{"formula": "tetragonal Ta28HgTe4Se4", "sg": "No. 111", "xc": "r²SCAN+rVV10", "unit-cell volume [Å³]": 773.7, "number of atoms in the cell": 37, "volume per atom [Å³]": 20.91}